Task: estimate the r²SCAN result for amorphous B0.5Hf0.5O1.07N0.46 on GaN (remark: a learned potential made the glass).
Answer: volumetric mass density of the gate dielectric 5.976 g/cm^3 and ion-clamped dielectric constant of the insulator 3.678

Task: estimate the r²SCAN result for amorphous DyLaO3 on monolayer MoS2 (remark: a learned potential made the glass; this method failed its lab check).
Answer: volumetric mass density of the gate dielectric 6.925 g/cm^3 and ion-clamped dielectric constant of the insulator 3.981

Task: estimate the r²SCAN result for a 4H-SiC channel with an a-Mg0.6Al0.4O1.2 dielectric (remark: a learned potential made the glass).
Answer: volumetric mass density of the gate dielectric 2.823 g/cm^3 and ion-clamped dielectric constant of the insulator 2.707

Task: estimate the r²SCAN result for a 4H-SiC channel with an a-Y0.9Er0.1O1.5 dielectric (remark: a learned potential made the glass).
Answer: volumetric mass density of the gate dielectric 5.282 g/cm^3 and ion-clamped dielectric constant of the insulator 3.746